Simulation summary

TaRuNi4 (space group F-43m), Co_Ru center, 1 in 4
functional: PET-OMat-S (machine-learned potential)
substitutional energy: 0.18 eV

NaBa2Ag2 (space group P4/mbm)
functional: r2SCAN
⟨q_Bader⟩(Na): 0.41 e
⟨q_Bader⟩(Ba): 1.09 e
⟨q_Bader⟩(Ag): -1.30 e

rock-salt CaO (space group Fm-3m)
functional: r2SCAN+D3
bulk elastic modulus: 121 GPa
measured: bulk modulus = 112.5 GPa (rock salt, 298 K, adiabatic, from single-crystal elastic constants, ultrasonic pulse)

CaRh2In (space group P4/mmm)
functional: r2SCAN
CIELAB lightness: 78
CIELAB a*: 1
yellowness (b*): 6
colour coordinate C* (CIELAB): 6

C6H16F2N2O6SU (space group P-1)
functional: r2SCAN+rVV10
splitting of the top two valence bands: 0.00 eV

Sr2SnO4 (space group P42/ncm), -1% uniaxial strain along [001]
functional: PBEsol0
E_onset (α = 10 μm⁻¹): 6.140 eV
589 nm reflectivity: 8.392 %
optical constant n at 589 nm: 1.816
absorption index k at 589 nm: 0.000
optical constant n at 193 nm: 2.167
absorption index k at 193 nm: 0.205

α-quartz GeO2, Pd hopping between interstitial positions, q=+2
functional: HSE06
migration energy barrier along the [0 0 1] direction: 0.86 eV

a-B0.9P0.1O1.6/Ge7Sn stack
functional: r2SCAN
remark: a learned potential made the glass; this method failed its lab check
insulator density: 1.589 g/cm³
insulator ε_∞: 1.922

Pa-3 PtP2 (100)/P-43m Cu3NbS4 (100) heterojunction
functional: r2SCAN+rVV10 with HSE06 band edges
conduction-band edge of PtP2 above that of Cu3NbS4: -0.40 eV

ordered In0.5Ga1.5O3 (space group Cm)
functional: G0W0 from r2SCAN (with r2SCAN's spin-orbit coupling added)
computed spin-orbit-corrected G0W0 minimum direct gap: 4.17 eV
computed offset of the smallest direct gap above the band gap in G0W0 with SOC: 0.28 eV

Ba2GeO2Te2 (space group P21/m)
functional: r2SCAN+rVV10
O 2p orbital occupancy per atom: 5.1
centre of gravity of the occupied O 2p states with respect to the top of the valence band: -3.20 eV
Te 5s orbital occupancy per atom: 1.8
centre of gravity of the occupied Te 5s states with respect to the top of the valence band: -10.26 eV
Te 5p orbital occupancy per atom: 4.8
centre of gravity of the occupied Te 5p states with respect to the top of the valence band: -1.62 eV

MnPaNpO6 (space group C2/c)
functional: r2SCAN+U
Mn spin moment magnitude (with SOC): 4.24 μB
Np spin moment magnitude (with SOC): 1.68 μB
net spin magnetic moment including spin–orbit interaction: 6.86 μB per formula unit

LaAu2GaAl4 (space group P4/nmm)
functional: r2SCAN
remark: metallic, and in good metals electrons carry most of the heat
K/μ: 1.77
longitudinal sound velocity: 4.88 km s⁻¹
transverse speed of sound: 2.77 km s⁻¹
average sound velocity: 3.08 km s⁻¹
θ_D: 340 K
minimum lattice thermal conductivity κ_min: 0.80 W/m·K

FrKPo4 (space group P4/mmm)
functional: r2SCAN+rVV10
Po 6p partial density of states at the Fermi level per eV per Po atom: 0.45

Ba3PtO4 (space group I4/mmm)
functional: r2SCAN
elastic stiffness C11: 209 GPa
elastic stiffness C12: 120 GPa
elastic stiffness C13: 31.7 GPa
elastic stiffness C33: 116 GPa
elastic stiffness C44: 10.8 GPa
elastic stiffness C66: 87.2 GPa

Y5Sb3 (space group P63/mcm), neutral Y vacancy, Y-rich
functional: r2SCAN
energy of formation: 0.89 eV

Cu2ZnGeSe2S2 (space group Pmn21), Li on Zn's site, in the growth that favours it most
functional: r2SCAN with HSE06 band edges
E_f(q = 0, E_F = E_VBM): 0.71 eV
E_f(q = -1, E_F = E_VBM): 0.77 eV

CuZn(SeO3)2 (space group P21/c)
functional: r2SCAN+U
T_CW: 9.0 K

Ba3Ca12Mg (space group P4/mmm)
functional: r2SCAN
Ba 5d partial density of states at the Fermi level per eV per Ba atom: 1.54
Ca 3d partial density of states at the Fermi level per eV per Ca atom: 0.70

K3NiO2 (space group P42/mnm), -3% biaxial strain in the (110) plane, other dimensions held
functional: HSE06
largest local spin magnetic moment μ_spin: 0.926 μB

low-cristobalite AlPO4, electron transport
functional: r2SCAN + spin-orbit coupling
peak thermoelectric power factor per relaxation time at 300 K: 3.1 ×10¹⁰ W/(m K² s)
peak thermoelectric power factor per relaxation time at 600 K: 8.6 ×10¹⁰ W/(m K² s)
peak thermoelectric power factor per relaxation time at 900 K: 16 ×10¹⁰ W/(m K² s)

TiCoNiRh (space group Pmmm)
functional: r2SCAN
⟨q_Bader⟩(Ti): 1.47 e
⟨q_Bader⟩(Co): -0.12 e
⟨q_Bader⟩(Ni): -0.43 e
⟨q_Bader⟩(Rh): -0.91 e

WC-type NbN, (10-10) face
functional: r2SCAN
surface energy σ: 2.88 J/m^2

Pu2O2S (space group P-3m1)
functional: r2SCAN
maximum magnetic moment on an individual atom: 4.30 μB